DFT results

r²SCAN+U run on Ca₂₄Co₅AlO₃₆ (calcium cobalt aluminum oxide) (space group P-3, no. 147) finished: compression modulus = 123 GPa
PET-OMAD-S (machine-learned potential) run on Mg2NiCu (space group Fm-3m) finished: compression modulus = 83 GPa
r2SCAN run on Bi₂BrHoO₄ (space group P4/mmm, no. 123) finished: compression modulus = 76 GPa
r²SCAN+rVV10 run on CsMn₃AuTe₄ (cesium manganese gold telluride) (space group Ima2, no. 46) finished: compression modulus = 17 GPa
r2SCAN run on Sc₂Ni₃IrGe₄ (scandium nickel iridium germanide) (space group P-4m2, no. 115) finished: compression modulus = 153 GPa
r2SCAN run on Ca-Zr-Pd compound CaZr₂Pd₉ (space group P4/mmm, no. 123) finished: compression modulus = 151 GPa
r2SCAN run on Mg-Pt-Ga compound Mg₂PtGa₂ (space group C2/m, no. 12) finished: compression modulus = 79 GPa
r2SCAN run on TiNbSi (titanium niobium silicide) (space group Fmmm, no. 69) finished: compression modulus = 175 GPa
r2SCAN run on CrP (chromium phosphide) (space group Pnma, no. 62) finished: compression modulus = 86 GPa
PBEsol run on Ni₄MgSb (nickel magnesium antimonide) (space group C2/m, no. 12) finished: compression modulus = 156 GPa
r2SCAN run on WMo2C2O2 (space group R-3m) finished: compression modulus = 118 GPa
PBEsol run on Ag-Sn compound Ag₄Sn (space group I4/m, no. 87) finished: compression modulus = 105 GPa
MACE-MPA-0 (machine-learned potential) run on Mn-Ir-Rh compound Mn₂Ir₅Rh₅ (space group Pmma, no. 51), 2 + 2 superlattice finished: compression modulus = 279 GPa
r2SCAN run on MoSi (molybdenum silicide) (space group Pnma, no. 62) finished: compression modulus = 231 GPa
PBEsol run on ordered CuIn₀.₅Ga₀.₅TeSe (space group P1, no. 1) finished: compression modulus = 59 GPa
r²SCAN+rVV10 run on Ba2ZnPN (space group P21/m) finished: compression modulus = 50 GPa